First-principles data

formula, space group, functional, result
strontium platinum germanide (Sr3Pt3Ge), C2/m, r2SCAN, unit cell volume 699.2 Å³; number of atoms in the cell 28; volume per atom 24.97 Å³
beryllium vanadium oxide (BeVO2), P3m1, r2SCAN+U, unit cell volume (4 atoms) 34.76 Å³
Sr2BiNbO6, Pmm2, SevenNet-l3i5 (machine-learned potential), unit cell volume (10 atoms) 176.4 Å³
Li2CdTl intermetallic, F-43m, LDA, unit cell volume (16 atoms) 288.8 Å³; volume per atom 18.05 Å³
lithium niobate-type magnesium titanate, -, PET-OMAD-S (machine-learned potential), unit cell volume (hexagonal axes) 304.2 Å³; number of formula units Z 6
CsKPb2F6, P4/mmm, PBE, unit cell volume 231.8 Å³; number of formula units Z 1
yttrium scandium antimonide (YScSb), P4/nmm, r2SCAN, unit cell volume (6 atoms) 154.3 Å³; volume per atom 25.71 Å³
TiWMoAl intermetallic, F-43m, EAM (force field), unit cell volume 271.4 Å³; number of formula units Z 4